Rh2IrZn (Cm) | r2SCAN | conventional cell volume 110.2 Å³ | number of formula units Z 2
Te-I | PET-OMat-S (machine-learned potential) | conventional cell volume (3 atoms) 105.5 Å³
ZnNi2O4 (Fd-3m) | CHGNet 0.3.0 (machine-learned potential) | conventional cell volume (Z = 8) 577.5 Å³
CaGe2Zn2 (I4/mmm) | r2SCAN | conventional cell volume 191.8 Å³ | number of formula units Z 2
Zr2SC MAX phase | PET-MAD-S 1.6 (machine-learned potential) | conventional cell volume 124.4 Å³ | number of formula units Z 2
ordered Ga0.6Al0.4P0.4As0.6 (R3m) | LDA | conventional cell volume (hexagonal axes) 638.9 Å³ | number of atoms in the cell 30
Mo8Co (I4/mmm) | r2SCAN | conventional cell volume (Z = 2) 274.2 Å³
Sr2BiTaO6 (P4/mmm) | PBE | conventional cell volume (Z = 1) 156.6 Å³
SrPdSn3 (I4mm) | r2SCAN | conventional cell volume 263.4 Å³ | number of atoms in the cell 10 | volume per atom 26.34 Å³
GdAg8CuHg14Ga8S32 (P1) | r2SCAN | conventional cell volume (Z = 1) 1508 Å³
AgAu4Sn (C2/m) | PBEsol | conventional cell volume 213.8 Å³ | number of formula units Z 2
PrCoGe (P4/nmm) | r2SCAN | conventional cell volume (6 atoms) 123.1 Å³ | volume per atom 20.51 Å³